Computed values

We ran HSE06 on bismuth tetratitanate (space group C2/m) and found that its volume of the conventional unit cell is 412.2 Å³ and its number of formula units Z is 2.
We ran r²SCAN on Ta4NbW (space group C2/m) and found that its volume of the conventional unit cell is 211.5 Å³ and its number of formula units Z is 2.
When TaRuNiPt (space group Pmmm) is calculated with SevenNet-0 (machine-learned potential), the volume of the conventional unit cell (4 atoms) is 57.98 Å³ and the volume per atom is 14.49 Å³.
When Ca4Mg3 (space group R-3) is calculated with PET-MAD-S 1.6 (machine-learned potential), the volume of the conventional unit cell (hexagonal axes) is 1399 Å³ and the number of formula units Z is 6.
When TiRu2Ta (space group P4/mmm) is calculated with r²SCAN, the volume of the conventional unit cell (Z = 1) is 60.32 Å³ and the volume per atom is 15.08 Å³.
When Cs5AuO2S (space group P4/mmm) is calculated with PBEsol, the volume of the conventional unit cell is 320.2 Å³ and the number of formula units Z is 1.
We ran r2SCAN+rVV10 on Al3SbAs2 (space group I-4m2) and found that its volume of the conventional unit cell is 297.7 Å³ and its number of atoms in the cell is 12.
When FeHgSb2 (space group P-3m1) is calculated with PBEsol, the volume of the conventional unit cell is 86.12 Å³ and the number of atoms in the cell is 4.